ordered In0.5Al0.5S [C2/c]
functional: r2SCAN + SOC
remark: The undoped crystal's own electrons and holes change the coefficient by 10 μV/K or more up to 10¹⁸ per cm³ at 600 K and up to 10¹⁹ at 900 K, and the second set's often at heavier doping and lower temperature too. Those values hang on the gap, and on giving electrons and holes the same relaxation time. r2SCAN usually makes a gap too narrow. HSE06 gives these bands a gap of 0.92 eV
undoped carriers of each sign (600 K): 6.8e+16 per cm³
undoped carriers of each sign (900 K): 1.2e+18 per cm³

NbAlF5 [Immm]
functional: DFT (r2SCAN)
remark: doubtful: a missing or small moment may come from starting with too little spin, or none
density of states within about 0.2 eV of the Fermi level: 0.941 states/eV per atom

tetragonal CuGaSe2(110)/cubic SiGe(110) interface
functional: hybrid DFT (HSE06)
remark: not checked against measurements
valence offset (film less substrate): -0.74 eV

La4CoSn [C2/m]
functional: DFT-PBEsol
net moment: 0.00 μB/atom

BaCaSn3 [Cmce]
functional: DFT (r2SCAN)
calculated band gap with spin-orbit coupling: 0.00 eV

Cu2BeSiS4 [I-42m], Cr incorporated on the Cu sublattice, under the most favorable growth conditions for the defect
functional: r2SCAN with HSE06 band edges
remark: further charges may be stable
formation energy with Fermi level at valence band top (charge +2): 0.53 eV
formation energy with Fermi level at valence band top (charge +1): 0.59 eV
formation energy with Fermi level at valence band top (charge 0): 1.57 eV
formation energy with Fermi level at valence band top (charge -1): 4.87 eV
formation energy with Fermi level at valence band top (charge -2): 6.67 eV
formation energy with Fermi level at valence band top (charge -3): 10.02 eV

orthorhombic erbium ultraphosphate
functional: hybrid DFT (HSE06)
remark: 4f levels left out
calculated least direct gap: 7.66 eV

IrV2O6 [P42/mnm], double counting: following, bands: r2scan, kelvin: 600
functional: r2SCAN+DMFT at 600 K
magnetic ions' share of the states at the poorer edge of the gap by DMFT, taken as 0 if there is no gap or a wide band sets it: 0.00 %

KLi2Bi [Pmmn]
functional: DFT (r2SCAN)
volume: 29.1 Å³/atom

Mg2Pt5Au [Pbam], neutral Au-on-Pt antisite (site 2 of 3), supercell of 32 atoms
functional: r2SCAN+D3(BJ)-ATM+SOC
density of states within about 0.4 eV of the Fermi level: 0.691 states/eV per atom

Zr10GaSb6 [P-31m]
functional: DFT (r2SCAN)
mean interband ε2 from 800 to 2500 nm: 38

Fr2LiHoBr6 [Fm-3m]
functional: r2SCAN+rVV10
remark: 4f levels left out
energy above hull: 0.0 meV/atom
density: 5.48 g/cm³
formation energy with spin-orbit coupling: -2.070 eV/atom

Hf2Al3Si2 [C2/m]
functional: DFT (r2SCAN)
elastic constant (C46): -11.6 GPa

USn [R-3m]
functional: MACE-MPA-0 (machine-learned potential)
energy of formation: 0.04 eV/atom

D03 Cu3Al
functional: rev-vdW-DF2
lowest optical phonon at the zone centre (negative if imaginary): 155.8 cm⁻¹

cubic NaBr(100)/zinc-blende ZnTe(110) interface
functional: r2SCAN+rVV10 with HSE06 band edges
valence offset (film less substrate): -2.26 eV
conduction offset (film less substrate): 1.05 eV

Sc3Pd2Mg3Si [P-62m]
functional: TM
energy of formation: -0.48 eV/atom

Ba4AgI2Br [P2/m]
functional: hybrid DFT (HSE06)
calculated band gap: 0.00 eV

YScSi4CN6 [P63mc]
functional: DFT (r2SCAN)
powder d: 4.38 pm/V
largest d with pump and harmonic polarised alike: 10.4 pm/V
Miller ratio: 0.044 pm/V

bismuth platinate pyrochlore, conduction-band electrons
functional: HSE06 + SOC
Seebeck coefficient at 600 K (doping 1e+18 per cm³): -814 μV/K
Seebeck coefficient at 600 K (doping 1e+19 per cm³): -616 μV/K
Seebeck coefficient at 600 K (doping 1e+20 per cm³): -418 μV/K
Seebeck coefficient at 600 K (doping 1e+21 per cm³): -221 μV/K

SbBr5Cl6 [P-1]
functional: r2SCAN+rVV10
energy above hull: 0.0 meV/atom
cohesive energy: 1.99 eV/atom
density: 3.40 g/cm³
formation energy with spin-orbit coupling: -0.479 eV/atom

LaMg4Ni2 [P42/mnm]
functional: DFT (r2SCAN)
volume: 20.0 Å³/atom

LiFeF6 [R-3], cell parameters taken from LiOsF6
functional: DD-PBE0
largest spin moment on one atom: 2.830 μB

ordered Hg0.5Zn0.5Te [Pmn21]
functional: r2SCAN+rVV10
energy above hull: 8 meV/atom
cohesive energy: 2.20 eV/atom
density: 6.94 g/cm³
formation energy with spin-orbit coupling: -0.344 eV/atom